When double perovskite Tb2NiMnO6 is calculated with r2SCAN+U, the 5d orbital population per Tb atom (occupied states) is 1.2, the occupied Tb 5d band center relative to the valence band maximum is -3.27 eV, the 3d orbital population per Ni atom (occupied states) is 8.2, the occupied Ni 3d band center relative to the valence band maximum is -2.80 eV, the 3d orbital population per Mn atom (occupied states) is 4.8 and the occupied Mn 3d band center relative to the valence band maximum is -4.01 eV. We ran r2SCAN on Y2BiWO8 (Cmmm) and found that its 4d orbital population per Y atom (occupied states) is 1.1, its EF-referenced center of mass of the occupied Y 4d partial DOS is -3.39 eV, its 6s orbital population per Bi atom (occupied states) is 1.5, its EF-referenced center of mass of the occupied Bi 6s partial DOS is -8.78 eV, its 6p orbital population per Bi atom (occupied states) is 1.1 and its EF-referenced center of mass of the occupied Bi 6p partial DOS is -4.60 eV. When La4Cu5As8 (Amm2, #38) is calculated with r2SCAN, the 5d orbital population per La atom (occupied states) is 2.1, the 4f orbital population per La atom (occupied states) is 0.2, the EF-referenced center of mass of the occupied La 4f partial DOS is -1.83 eV, the 3d orbital population per Cu atom (occupied states) is 9.7, the EF-referenced center of mass of the occupied Cu 3d partial DOS is -3.06 eV and the 4s orbital population per As atom (occupied states) is 1.6. We ran r2SCAN on BaLaAg4 (Pmmm, #47) and found that its 5p orbital population per Ba atom (occupied states) is 6.0, its EF-referenced center of mass of the occupied Ba 5p partial DOS is -13.98 eV, its 5d orbital population per La atom (occupied states) is 2.2, its EF-referenced center of mass of the occupied La 5d partial DOS is -2.01 eV, its 4f orbital population per La atom (occupied states) is 0.1 and its EF-referenced center of mass of the occupied La 4f partial DOS is -1.83 eV. When NaGdFeH6 (F-43m, #216) is calculated with r2SCAN, the 5d orbital population per Gd atom (occupied states) is 1.9, the occupied Gd 5d band center relative to the valence band maximum is -3.00 eV, the 4f orbital population per Gd atom (occupied states) is 7.1, the occupied Gd 4f band center relative to the valence band maximum is -4.33 eV, the 3d orbital population per Fe atom (occupied states) is 7.1 and the occupied Fe 3d band center relative to the valence band maximum is -0.67 eV. We ran r2SCAN+rVV10 on K3Ce2PuSe6 (C2/m) and found that its 3p orbital population per K atom (occupied states) is 6.0, its occupied K 3p band center relative to the valence band maximum is -14.39 eV, its 5d orbital population per Ce atom (occupied states) is 1.7, its 4f orbital population per Ce atom (occupied states) is 1.2, its occupied Ce 4f band center relative to the valence band maximum is -0.25 eV and its 6d orbital population per Pu atom (occupied states) is 2.0. We ran r2SCAN on BaIn2Ga (Amm2, #38) and found that its 4s orbital population per Ga atom (occupied states) is 1.3, its EF-referenced center of mass of the occupied Ga 4s partial DOS is -5.91 eV, its 4p orbital population per Ga atom (occupied states) is 2.2 and its EF-referenced center of mass of the occupied Ga 4p partial DOS is -2.65 eV. When Ce2N2Te (I4/mmm, #139) is calculated with r2SCAN, the 5s orbital population per Te atom (occupied states) is 1.7, the occupied Te 5s band center relative to the valence band maximum is -10.26 eV, the 5p orbital population per Te atom (occupied states) is 4.5 and the occupied Te 5p band center relative to the valence band maximum is -1.76 eV. We ran r2SCAN on ErPt2 Laves phase and found that its 5d orbital population per Er atom (occupied states) is 2.1, its EF-referenced center of mass of the occupied Er 5d partial DOS is -3.22 eV, its 5d orbital population per Pt atom (occupied states) is 8.9 and its EF-referenced center of mass of the occupied Pt 5d partial DOS is -3.71 eV. We ran r2SCAN on YAu2Zn (Pnma, #62) and found that its 4d orbital population per Y atom (occupied states) is 2.3, its EF-referenced center of mass of the occupied Y 4d partial DOS is -2.85 eV, its 5d orbital population per Au atom (occupied states) is 9.7, its EF-referenced center of mass of the occupied Au 5d partial DOS is -5.02 eV, its 3d orbital population per Zn atom (occupied states) is 10 and its EF-referenced center of mass of the occupied Zn 3d partial DOS is -7.57 eV. When SmBi2O4I (P4/mmm, #123) is calculated with r2SCAN, the 5d orbital population per Sm atom (occupied states) is 1.1, the occupied Sm 5d band center relative to the valence band maximum is -3.18 eV, the 6s orbital population per Bi atom (occupied states) is 1.7, the occupied Bi 6s band center relative to the valence band maximum is -8.67 eV, the 6p orbital population per Bi atom (occupied states) is 1.5 and the occupied Bi 6p band center relative to the valence band maximum is -3.65 eV. We ran r2SCAN on LaFeSiN (P4/nmm, #129) and found that its 5d orbital population per La atom (occupied states) is 1.7, its EF-referenced center of mass of the occupied La 5d partial DOS is -3.25 eV, its 4f orbital population per La atom (occupied states) is 0.2, its EF-referenced center of mass of the occupied La 4f partial DOS is -2.48 eV, its 3d orbital population per Fe atom (occupied states) is 6.8 and its EF-referenced center of mass of the occupied Fe 3d partial DOS is -2.52 eV. We ran r2SCAN on Y6NiPt (Pmc21, #26) and found that its 4d orbital population per Y atom (occupied states) is 2.0, its EF-referenced center of mass of the occupied Y 4d partial DOS is -1.37 eV, its 3d orbital population per Ni atom (occupied states) is 8.9, its EF-referenced center of mass of the occupied Ni 3d partial DOS is -2.01 eV, its 5d orbital population per Pt atom (occupied states) is 8.9 and its EF-referenced center of mass of the occupied Pt 5d partial DOS is -3.81 eV. We ran r2SCAN on LaIrIn4Ga (P4/mmm, #123) and found that its 4p orbital population per Ga atom (occupied states) is 1.9 and its EF-referenced center of mass of the occupied Ga 4p partial DOS is -2.36 eV. We ran r2SCAN on Sc3SbSe2 (C2/c, #15) and found that its 4p orbital population per Se atom (occupied states) is 4.8 and its EF-referenced center of mass of the occupied Se 4p partial DOS is -5.14 eV. When lead palladium oxide (PbPdO2) (Imma, #74) is calculated with r2SCAN, the 2p orbital population per O atom (occupied states) is 4.9 and the EF-referenced center of mass of the occupied O 2p partial DOS is -4.65 eV. We ran r2SCAN on K2TlLaO4 (P2/m, #10) and found that its 5d orbital population per La atom (occupied states) is 1.2, its occupied La 5d band center relative to the valence band maximum is -1.79 eV, its 4f orbital population per La atom (occupied states) is 0.3, its occupied La 4f band center relative to the valence band maximum is -0.70 eV, its 2p orbital population per O atom (occupied states) is 4.9 and its occupied O 2p band center relative to the valence band maximum is -1.08 eV. We ran r2SCAN+rVV10 on C9H9Br3N2O3 (P-1, #2) and found that its 2p orbital population per C atom (occupied states) is 2.5, its occupied C 2p band center relative to the valence band maximum is -5.50 eV, its 1s orbital population per H atom (occupied states) is 0.6, its occupied H 1s band center relative to the valence band maximum is -5.91 eV, its 2p orbital population per O atom (occupied states) is 4.5 and its occupied O 2p band center relative to the valence band maximum is -3.96 eV. We ran r2SCAN+rVV10 on (H3O)Nd(SO4)2 (P21/c, #14) and found that its 2p orbital population per O atom (occupied states) is 4.9 and its occupied O 2p band center relative to the valence band maximum is -3.07 eV. We ran r2SCAN+U on Ba2LaCu3O6 (P4/mmm, #123) and found that its 5p orbital population per Ba atom (occupied states) is 5.9, its occupied Ba 5p band center relative to the valence band maximum is -11.40 eV, its 5d orbital population per La atom (occupied states) is 1.2, its occupied La 5d band center relative to the valence band maximum is -3.31 eV, its 4f orbital population per La atom (occupied states) is 0.3 and its occupied La 4f band center relative to the valence band maximum is -2.08 eV. We ran r2SCAN on GdOsRhSi2 (I-4m2, #119) and found that its 4d orbital population per Rh atom (occupied states) is 8.4, its EF-referenced center of mass of the occupied Rh 4d partial DOS is -3.32 eV, its 3p orbital population per Si atom (occupied states) is 2.8 and its EF-referenced center of mass of the occupied Si 3p partial DOS is -3.98 eV. When cesium tetraazidopalladate(II) (Cs2Pd(N3)4) (P21/c, #14) is calculated with r2SCAN, the 5p orbital population per Cs atom (occupied states) is 6.0, the occupied Cs 5p band center relative to the valence band maximum is -7.34 eV, the 4d orbital population per Pd atom (occupied states) is 8.8, the occupied Pd 4d band center relative to the valence band maximum is -1.83 eV, the 2p orbital population per N atom (occupied states) is 3.2 and the occupied N 2p band center relative to the valence band maximum is -4.90 eV. When CaZnGa (C2/m) is calculated with r2SCAN, the 3d orbital population per Zn atom (occupied states) is 10, the EF-referenced center of mass of the occupied Zn 3d partial DOS is -7.33 eV, the 4s orbital population per Ga atom (occupied states) is 1.5, the EF-referenced center of mass of the occupied Ga 4s partial DOS is -6.24 eV, the 4p orbital population per Ga atom (occupied states) is 3.2 and the EF-referenced center of mass of the occupied Ga 4p partial DOS is -2.16 eV. When Hf6CuTe2 (P-62m, #189) is calculated with r2SCAN, the 5d orbital population per Hf atom (occupied states) is 3.3, the EF-referenced center of mass of the occupied Hf 5d partial DOS is -2.11 eV, the 3d orbital population per Cu atom (occupied states) is 9.5, the EF-referenced center of mass of the occupied Cu 3d partial DOS is -3.94 eV, the 5s orbital population per Te atom (occupied states) is 1.5 and the EF-referenced center of mass of the occupied Te 5s partial DOS is -13.61 eV.